We ran DFT-r2SCAN on the (110) surface of Ga2TeSe2 [I41md] (remark: on (110), C next to Ga, H to Se) and found that its dissociative chemisorption energy of CH4 with fragments on neighbouring sites at the r²SCAN level is 0.45 eV.